Task: estimate the r²SCAN result for Mg13Ag2 (P-1).
Answer: states at the Fermi level 0.34 per eV per atom

Task: estimate the r²SCAN result for Sr3Ni2Al7 (R-3m).
Answer: states at the Fermi level 0.52 per eV per atom